Simulation summary

Crystal, Symmetry, Functional, Remark, Result
Y2MnN3, Immm, DFT (r2SCAN), -, G-modulus 117 GPa; Young's modulus E 286 GPa; ν 0.23; D_calc 5.92 g cm⁻³; B 170 GPa; universal elastic anisotropy index 0.54
tetragonal Hf2OBr5, No. 139, SCAN+rVV10, doubtful: it includes the strain energy of another functional's geometry, enthalpy of formation -1.82 eV per atom
tetragonal Ag2BeGeO4, No. 82, DFT (r2SCAN), without LO-TO splitting, highest phonon wavenumber at q = 0 (without LO–TO splitting) 809 cm^-1
monoclinic C5H4CoNO3P, No. 14, r2SCAN+rVV10, -, energy above hull (E_hull) 198 meV per atom; E_coh 5.26 eV per atom; D_calc 2.28 g cm⁻³